Computed values

formula  symmetry  case  method  result
AgBiP2S6  P-1  for T = 300 K  r2SCAN+rVV10  frequency below which phonons contribute 50% of κL 21 1/cm; frequency below which phonons contribute 90% of κL 101 1/cm
KPuO2(CO3)  P6_3/mmc  for T = 300 K  r2SCAN  frequency below which phonons contribute 50% of κL 59 1/cm
MgMnIn4Se8  R3m  for T = 300 K  r2SCAN+rVV10  frequency below which phonons contribute 50% of κL 24 1/cm; frequency below which phonons contribute 90% of κL 70 1/cm
BaYInO4  P2_1/c  for T = 600 K  r2SCAN  frequency below which phonons contribute 50% of κL 42 1/cm; frequency below which phonons contribute 90% of κL 158 1/cm
YAgTeSe  Cmm2  for T = 300 K  r2SCAN+rVV10  frequency below which phonons contribute 50% of κL 26 1/cm; frequency below which phonons contribute 90% of κL 147 1/cm
TiW3  Fm-3m  for T = 600 K  r2SCAN  frequency below which phonons contribute 50% of κL 83 1/cm; frequency below which phonons contribute 90% of κL 133 1/cm
In(SeO3)F  P-1  for T = 300 K  r2SCAN  frequency below which phonons contribute 50% of κL 48 1/cm; frequency below which phonons contribute 90% of κL 177 1/cm
spinel magnesium orthogermanate  -  for T = 300 K  r2SCAN  frequency below which phonons contribute 50% of κL 104 1/cm; frequency below which phonons contribute 90% of κL 277 1/cm
Bi2NiAlO6  R3  at 600 K  r2SCAN+U  frequency below which phonons contribute 50% of κL 48 1/cm; frequency below which phonons contribute 90% of κL 179 1/cm
Rb3Sr2UO6  C2/m  at 600 K  r2SCAN+U  frequency below which phonons contribute 50% of κL 54 1/cm; frequency below which phonons contribute 90% of κL 383 1/cm
BaCa4Co2N4  P4/ncc  at 300 K  r2SCAN  frequency below which phonons contribute 50% of κL 50 1/cm; frequency below which phonons contribute 90% of κL 153 1/cm
α-pentatantalum trisilicide  -  for T = 300 K  r2SCAN  frequency below which phonons contribute 50% of κL 70 1/cm; frequency below which phonons contribute 90% of κL 150 1/cm
alpha-vanadium(V) oxide  -  for T = 300 K  r2SCAN+rVV10  frequency below which phonons contribute 50% of κL 91 1/cm; frequency below which phonons contribute 90% of κL 361 1/cm
scheelite lanthanum niobate  -  for T = 300 K  r2SCAN  frequency below which phonons contribute 50% of κL 57 1/cm; frequency below which phonons contribute 90% of κL 287 1/cm
V2Co2GaSb  I-42d  for T = 300 K  r2SCAN  frequency below which phonons contribute 50% of κL 73 1/cm; frequency below which phonons contribute 90% of κL 158 1/cm
AgMg2WO6  P1  for T = 600 K  r2SCAN  frequency below which phonons contribute 50% of κL 52 1/cm; frequency below which phonons contribute 90% of κL 150 1/cm
tetragonal strontium nickel molybdate  -  for T = 300 K  r2SCAN+U  frequency below which phonons contribute 50% of κL 101 1/cm; frequency below which phonons contribute 90% of κL 289 1/cm
CaYO(BO3)  Pnma  for T = 600 K  r2SCAN  frequency below which phonons contribute 50% of κL 77 1/cm; frequency below which phonons contribute 90% of κL 261 1/cm
Ba2NiIrO6  Fm-3m  for T = 600 K  r2SCAN+U  frequency below which phonons contribute 50% of κL 71 1/cm; frequency below which phonons contribute 90% of κL 159 1/cm
AlCr4Se8  F-43m  for T = 600 K  r2SCAN  frequency below which phonons contribute 50% of κL 40 1/cm; frequency below which phonons contribute 90% of κL 90 1/cm
CoTiF6  R-3  at 600 K  r2SCAN+U  frequency below which phonons contribute 50% of κL 69 1/cm; frequency below which phonons contribute 90% of κL 330 1/cm
PdGeF6  R-3  for T = 300 K  r2SCAN  frequency below which phonons contribute 50% of κL 45 1/cm; frequency below which phonons contribute 90% of κL 93 1/cm
Sm3Cu3Sb4  I-43d  for T = 300 K  r2SCAN  frequency below which phonons contribute 50% of κL 42 1/cm; frequency below which phonons contribute 90% of κL 118 1/cm
YSbF8  P2_1/m  for T = 300 K  r2SCAN  frequency below which phonons contribute 50% of κL 45 1/cm; frequency below which phonons contribute 90% of κL 359 1/cm
RbZn4P3  P4/mmm  for T = 300 K  r2SCAN  frequency below which phonons contribute 50% of κL 49 1/cm; frequency below which phonons contribute 90% of κL 142 1/cm
MgMnSbO6  P-31c  for T = 600 K  r2SCAN+U  frequency below which phonons contribute 50% of κL 82 1/cm; frequency below which phonons contribute 90% of κL 214 1/cm
CoMnSc2O6  P21/c  at 300 K  r2SCAN+U  frequency below which phonons contribute 50% of κL 80 1/cm; frequency below which phonons contribute 90% of κL 294 1/cm
MoO(PO4)  P4/n  for T = 600 K  r2SCAN+U+rVV10  frequency below which phonons contribute 50% of κL 77 1/cm; frequency below which phonons contribute 90% of κL 349 1/cm
CuMg2V2O8  P2_1/c  for T = 300 K  r2SCAN  frequency below which phonons contribute 50% of κL 73 1/cm; frequency below which phonons contribute 90% of κL 224 1/cm
huntite-type erbium aluminum borate  -  for T = 600 K  r2SCAN  frequency below which phonons contribute 50% of κL 125 1/cm; frequency below which phonons contribute 90% of κL 361 1/cm
BiCu2O2(AsO4)  Pnma  for T = 600 K  r2SCAN  frequency below which phonons contribute 50% of κL 54 1/cm; frequency below which phonons contribute 90% of κL 367 1/cm
tungsten  Pm-3n  for T = 300 K  r2SCAN  frequency below which phonons contribute 50% of κL 108 1/cm; frequency below which phonons contribute 90% of κL 170 1/cm